[DFT-r2SCAN] MgCdZn2S4 (I-42m): largest longitudinal e = 0.27 C/m², largest longitudinal d = 3.7 pC/N, largest shear d = 7.4 pC/N, size of hydrostatic d = 0.0 pC/N, largest longitudinal g = 51.0 mV m/N, largest thickness coupling k2 = 0.8 %
[r2SCAN+U and HSE06] GaCrWO6 (P4_2nm): largest longitudinal e = 0.25 C/m², largest longitudinal d = 0.9 pC/N, largest shear d = 2.1 pC/N, size of hydrostatic d = 0.5 pC/N, largest longitudinal g = 4.8 mV m/N, largest thickness coupling k2 = 0.1 %
[DFT-r2SCAN] AuAl5S8 (F-43m): largest longitudinal e = 0.15 C/m², largest longitudinal d = 1.4 pC/N, largest shear d = 2.4 pC/N, size of hydrostatic d = 0.0 pC/N, largest longitudinal g = 13.9 mV m/N, largest thickness coupling k2 = 0.1 %
[r2SCAN+rVV10 and r2SCAN] C12H6N2O4Pb (Pmn2_1): largest longitudinal e = 0.13 C/m², largest longitudinal d = 5.6 pC/N, largest shear d = 14.2 pC/N, size of hydrostatic d = 8.6 pC/N, largest longitudinal g = 94.1 mV m/N, largest thickness coupling k2 = 0.8 %
[DFT-r2SCAN] YAgMgF6 (P4_2nm): largest longitudinal e = 0.13 C/m², largest longitudinal d = 2.1 pC/N, largest shear d = 3.3 pC/N, size of hydrostatic d = 0.2 pC/N, largest longitudinal g = 40.0 mV m/N, largest thickness coupling k2 = 0.2 %
[DFT-r2SCAN] BaSrPdF6 (Aea2): largest longitudinal e = 0.05 C/m², largest longitudinal d = 1.5 pC/N, largest shear d = 4.2 pC/N, size of hydrostatic d = 0.4 pC/N, largest longitudinal g = 25.9 mV m/N, largest thickness coupling k2 = 0.1 %
[DFT-r2SCAN] Sr6Nb2O11 (P1): largest longitudinal e = 0.18 C/m², largest longitudinal d = 2.0 pC/N, largest shear d = 4.3 pC/N, size of hydrostatic d = 0.2 pC/N, largest longitudinal g = 13.4 mV m/N, largest thickness coupling k2 = 0.1 %
[DFT-r2SCAN] KCu2VS4 (Ama2): largest longitudinal e = 0.42 C/m², size of hydrostatic d = 2.8 pC/N, largest longitudinal g = 185 mV m/N
[r2SCAN+rVV10 and r2SCAN] C8H6CdClN3O3S (P21): largest longitudinal e = 0.08 C/m², size of hydrostatic d = 3.4 pC/N, largest thickness coupling k2 = 0.3 %, largest shear thickness coupling k2 = 0.6 %, largest clamped film e31f = 0.08 C/m², largest harvesting figure = 0.14 GPa